Calculations on Ta3WAs4 [Pm] with MACE-MPA-0 (machine-learned potential) yield a configurational energy (Cc ordering taken as zero) of 1.958 meV atom⁻¹.